We ran PBE on a layer of TiN (thickness 2 nm) with Sc and O atoms along the Σ = 5 (210) CSL boundaries and found that its solution energy of copper is 0.601 eV, its E_m(Cu) is 0.691 eV and its GB energy is 1.38 J m-2.